First-principles data

crystal; symmetry; functional; result
TaWMoAs3; R3, no. 146; r²SCAN; cell volume V (hexagonal axes, 18 atoms) 298.0 Å³
Rb4Ge(P2S6)2; C2/c, no. 15; r2SCAN+D4; cell volume V (84 atoms) 2300 Å³
SmBiW2O9; Pnma, no. 62; optB88-vdW; cell volume V (52 atoms) 745.7 Å³
MgBe3S2Te2; Amm2, no. 38; r²SCAN; "cell volume V 327.3 Å³; number of formula units Z 2"